We ran r2SCAN on orthorhombic Sc4GaSnN (Cmcm) and found that its formation energy is -1.10 eV/atom.
We ran r2SCAN on rhombohedral zinc silicon arsenide (R3m) and found that its formation energy is -0.17 eV/atom. When ZnSiAs2 (I-42d) is measured, the formation enthalpy is -92.9 kJ/mol.
When Au3Sb2F18 (P21/c) is calculated with r²SCAN+rVV10, the formation energy is -1.83 eV/atom.
When monoclinic Sc4CoRh (C2/c) is calculated with r2SCAN, the formation energy is -0.42 eV/atom.